Calculated properties

formula  space group  functional  incompressibility [GPa]
TaNbMo$_2$  F$\bar{4}$3m  DFT (PBEsol)  240
LaZn$_2$In$_2$  I4/mmm  r2SCAN meta-GGA  70